Simulation summary

compound, space group, system, theory, result
CaYCuTe3, P21/m, holes, HSE06 + spin-orbit coupling, thermopower S with 1e+18 carriers/cm³ at 300 K 446 μV K⁻¹; thermopower S with 1e+19 carriers/cm³ at 300 K 256 μV K⁻¹; thermopower S with 1e+20 carriers/cm³ at 300 K 114 μV K⁻¹; thermopower S with 1e+21 carriers/cm³ at 300 K 25 μV K⁻¹
ZnBeO2, #122, n-type carriers, r²SCAN + spin-orbit coupling, thermopower S with 1e+18 carriers/cm³ at 300 K -370 μV K⁻¹; thermopower S with 1e+19 carriers/cm³ at 300 K -183 μV K⁻¹; thermopower S with 1e+20 carriers/cm³ at 300 K -54 μV K⁻¹